PBE run on WSiC2 (P3m1, no. 156) finished: volume of the conventional unit cell (8 atoms) = 93.71 Å³
PBEsol run on CdHgZn4S6 (P3m1, no. 156) finished: cell volume = 252.5 Å³, number of formula units Z = 1
PBE run on KNaAgI3 (Pmm2) finished: cell volume (Z = 1) = 245.5 Å³
MACE-MPA-0 (machine-learned potential) run on GaSc3O6 (R3, no. 146) finished: conventional cell volume (hexagonal axes) = 344.6 Å³, number of formula units Z = 3, volume per atom = 11.49 Å³
PBE run on ZnCdAl (P4mm, no. 99) finished: unit cell volume (Z = 1) = 57.32 Å³
PBEsol run on omega-phase titanium finished: unit cell volume = 49.17 Å³, number of atoms in the cell = 3
HSE06+D3 run on Sn2S3Se (P-1) finished: volume of the conventional unit cell = 295.3 Å³, number of formula units Z = 2
r2SCAN run on SrNdGaO4 (P21/c, no. 14) finished: conventional cell volume (28 atoms) = 399.0 Å³